According to DFT-r2SCAN, Cu$_{3}$Ga in P6$_{3}$/mmc, hexagonal has a stiffness matrix element C$_{11}$ of 216 GPa, a stiffness matrix element C$_{12}$ of 133 GPa, a stiffness matrix element C$_{13}$ of 97.5 GPa, a stiffness matrix element C$_{33}$ of 260 GPa and a stiffness matrix element C$_{44}$ of 51.1 GPa. According to DFT-r2SCAN, Fe$_{3}$NiP$_{8}$ in P2/m, monoclinic has a stiffness matrix element C$_{46}$ of -0.5 GPa. According to DFT-r2SCAN, Zr$_{2}$InB$_{2}$ in Cmmm, orthorhombic has a stiffness matrix element C$_{44}$ of 96.6 GPa, a stiffness matrix element C$_{55}$ of 140 GPa and a stiffness matrix element C$_{66}$ of 101 GPa. According to DFT-r2SCAN, Nb2V3Rh in P63/mmc has a stiffness matrix element C$_{11}$ of 318 GPa, a stiffness matrix element C$_{12}$ of 150 GPa, a stiffness matrix element C$_{13}$ of 163 GPa, a stiffness matrix element C$_{33}$ of 350 GPa and a stiffness matrix element C$_{44}$ of 78.6 GPa. At the r2SCAN+rVV10 level, C$_{14}$H$_{14}$Cu$_{2}$I$_{2}$N$_{4}$ in P-1, triclinic shows a stiffness matrix element C$_{11}$ of 23.6 GPa, a stiffness matrix element C$_{12}$ of 10.2 GPa, a stiffness matrix element C$_{13}$ of 14.3 GPa, a stiffness matrix element C$_{22}$ of 25.2 GPa, a stiffness matrix element C$_{23}$ of 8.3 GPa and a stiffness matrix element C$_{33}$ of 40.1 GPa. At the DFT-r2SCAN level, Rh3IrGe4 in Pm shows a stiffness matrix element C$_{46}$ of 0.5 GPa. According to DFT-r2SCAN, Ca$_{5}$Si$_{4}$ in C2/m, monoclinic has a stiffness matrix element C$_{44}$ of 46.7 GPa, a stiffness matrix element C$_{55}$ of 39.6 GPa, a stiffness matrix element C$_{66}$ of 43.2 GPa, a stiffness matrix element C$_{15}$ of -8.6 GPa, a stiffness matrix element C$_{25}$ of 5.9 GPa and a stiffness matrix element C$_{35}$ of -21.4 GPa. According to DFT-r2SCAN, SrLaAl in Cmcm, orthorhombic has a stiffness matrix element C$_{44}$ of 12.3 GPa, a stiffness matrix element C$_{55}$ of 24.1 GPa and a stiffness matrix element C$_{66}$ of 17.2 GPa. At the DFT-r2SCAN level, ScRu2 in Fd-3m shows a stiffness matrix element C$_{11}$ of 230 GPa, a stiffness matrix element C$_{12}$ of 187 GPa and a stiffness matrix element C$_{44}$ of 70.9 GPa. According to r2SCAN+rVV10, Ba$_{2}$Sr$_{4}$Sb$_{3}$F$_{2}$ in I4/mmm, tetragonal has a stiffness matrix element C$_{11}$ of 68.4 GPa, a stiffness matrix element C$_{12}$ of 28.0 GPa, a stiffness matrix element C$_{13}$ of 20.1 GPa, a stiffness matrix element C$_{33}$ of 84.2 GPa, a stiffness matrix element C$_{44}$ of 18.7 GPa and a stiffness matrix element C$_{66}$ of 30.0 GPa. According to r2SCAN+rVV10, C6H16I4N2Pb in P21/c has a stiffness matrix element C$_{11}$ of 15.3 GPa, a stiffness matrix element C$_{12}$ of 10.1 GPa, a stiffness matrix element C$_{13}$ of 10.8 GPa, a stiffness matrix element C$_{22}$ of 26.3 GPa, a stiffness matrix element C$_{23}$ of 14.8 GPa and a stiffness matrix element C$_{33}$ of 18.0 GPa. At the DFT-r2SCAN level, SbO(AsO4) in P212121 shows a stiffness matrix element C$_{44}$ of 57.2 GPa, a stiffness matrix element C$_{55}$ of 67.2 GPa and a stiffness matrix element C$_{66}$ of 68.7 GPa. At the r2SCAN+U level, PbCoHBP2O9 in P-1 shows a stiffness matrix element C$_{44}$ of 58.2 GPa, a stiffness matrix element C$_{55}$ of 35.1 GPa, a stiffness matrix element C$_{66}$ of 36.9 GPa, a stiffness matrix element C$_{14}$ of -10.6 GPa, a stiffness matrix element C$_{15}$ of 4.9 GPa and a stiffness matrix element C$_{16}$ of -2.7 GPa. According to r2SCAN+rVV10, Zr2Te3 in P21/m has a stiffness matrix element C$_{44}$ of 39.8 GPa, a stiffness matrix element C$_{55}$ of 38.0 GPa, a stiffness matrix element C$_{66}$ of 27.3 GPa, a stiffness matrix element C$_{15}$ of -3.1 GPa, a stiffness matrix element C$_{25}$ of 5.2 GPa and a stiffness matrix element C$_{35}$ of 8.8 GPa. At the DFT-r2SCAN level, ZrPtAl in P-62m, hexagonal shows a stiffness matrix element C$_{11}$ of 233 GPa, a stiffness matrix element C$_{12}$ of 103 GPa, a stiffness matrix element C$_{13}$ of 156 GPa, a stiffness matrix element C$_{33}$ of 198 GPa and a stiffness matrix element C$_{44}$ of 84.4 GPa. According to DFT-r2SCAN, Nb$_{2}$NiSi$_{2}$ in C2/m, monoclinic has a stiffness matrix element C$_{11}$ of 345 GPa, a stiffness matrix element C$_{12}$ of 163 GPa, a stiffness matrix element C$_{13}$ of 125 GPa, a stiffness matrix element C$_{22}$ of 324 GPa, a stiffness matrix element C$_{23}$ of 149 GPa and a stiffness matrix element C$_{33}$ of 379 GPa.